[r²SCAN+rVV10] Ho7PtI12 (space group R-3): elastic tensor component C11 = 48.9 GPa, elastic tensor component C12 = 14.3 GPa, elastic tensor component C13 = 14.3 GPa, elastic tensor component C33 = 44.9 GPa, elastic tensor component C44 = 16.6 GPa, elastic tensor component C14 = 3.1 GPa
[r2SCAN] MgCdZn2S4 (space group I-42m): elastic tensor component C11 = 86.4 GPa, elastic tensor component C12 = 58.1 GPa, elastic tensor component C13 = 58.3 GPa, elastic tensor component C33 = 92.6 GPa, elastic tensor component C44 = 34.8 GPa, elastic tensor component C66 = 38.4 GPa
[r²SCAN+rVV10] inverse perovskite PbBa₃O (space group Pm-3m): elastic tensor component C11 = 77.4 GPa, elastic tensor component C12 = 22.9 GPa, elastic tensor component C44 = 29.3 GPa
[r2SCAN] monoclinic MoTa₁₂O₃₃ (space group C2): elastic tensor component C46 = 2.3 GPa
[r2SCAN] hexagonal CuNi₃ (space group P-6m2): elastic tensor component C11 = 329 GPa, elastic tensor component C12 = 157 GPa, elastic tensor component C13 = 108 GPa, elastic tensor component C33 = 352 GPa, elastic tensor component C44 = 69.1 GPa
[r²SCAN+U] triclinic Ti₃Fe₅O₁₂ (space group P1): elastic tensor component C44 = 88.3 GPa, elastic tensor component C55 = 85.8 GPa, elastic tensor component C66 = 56.2 GPa, elastic tensor component C14 = 7.7 GPa, elastic tensor component C15 = -4.0 GPa, elastic tensor component C16 = 0.1 GPa
[r2SCAN] orthorhombic barium disilicate: elastic tensor component C44 = 19.5 GPa, elastic tensor component C55 = 26.8 GPa, elastic tensor component C66 = 0.9 GPa
[r2SCAN] orthorhombic Zn₅Pd₆Hf (space group Cmmm): elastic tensor component C44 = 84.4 GPa, elastic tensor component C55 = 69.8 GPa, elastic tensor component C66 = 80.9 GPa
[r2SCAN] monoclinic Ga₅Pd₂La₄ (space group P2/m): elastic tensor component C46 = -3.4 GPa
[r²SCAN+rVV10] triclinic C₁₀H₁₀N₈Ni (space group P-1): elastic tensor component C44 = 7.2 GPa, elastic tensor component C55 = 4.0 GPa, elastic tensor component C66 = 3.3 GPa, elastic tensor component C14 = 0.2 GPa, elastic tensor component C15 = 1.2 GPa, elastic tensor component C16 = 0.0 GPa
[r2SCAN] orthorhombic ZnSrGe₂ (space group Cmcm): elastic tensor component C11 = 76.1 GPa, elastic tensor component C12 = 26.3 GPa, elastic tensor component C13 = 50.2 GPa, elastic tensor component C22 = 131 GPa, elastic tensor component C23 = 43.3 GPa, elastic tensor component C33 = 78.0 GPa
[r²SCAN+rVV10] triclinic ZrF₄·3H₂O (space group P-1): elastic tensor component C44 = 38.9 GPa, elastic tensor component C55 = 20.4 GPa, elastic tensor component C66 = 10.4 GPa, elastic tensor component C14 = 4.3 GPa, elastic tensor component C15 = 0.6 GPa, elastic tensor component C16 = 3.6 GPa
[r2SCAN] La4MgAg3 (space group Pmmm): elastic tensor component C11 = 64.5 GPa, elastic tensor component C12 = 42.3 GPa, elastic tensor component C13 = 42.6 GPa, elastic tensor component C22 = 73.7 GPa, elastic tensor component C23 = 24.6 GPa, elastic tensor component C33 = 77.0 GPa
[r2SCAN] monoclinic Ca₄GdO(BO₃)₃ (calcium gadolinium oxoborate) (space group Cm): elastic tensor component C44 = 29.1 GPa, elastic tensor component C55 = 45.4 GPa, elastic tensor component C66 = 52.9 GPa, elastic tensor component C15 = 2.7 GPa, elastic tensor component C25 = 0.0 GPa, elastic tensor component C35 = 4.5 GPa
[r2SCAN] trigonal SnAg₆Sr₂ (space group P-3m1): elastic tensor component C11 = 71.2 GPa, elastic tensor component C12 = 41.6 GPa, elastic tensor component C13 = 58.0 GPa, elastic tensor component C33 = 73.2 GPa, elastic tensor component C44 = 12.0 GPa, elastic tensor component C14 = 9.6 GPa
[r2SCAN] monoclinic In₂Cu₂TeS₃ (space group C2): elastic tensor component C11 = 99.5 GPa, elastic tensor component C12 = 55.5 GPa, elastic tensor component C13 = 41.7 GPa, elastic tensor component C22 = 87.6 GPa, elastic tensor component C23 = 56.1 GPa, elastic tensor component C33 = 99.5 GPa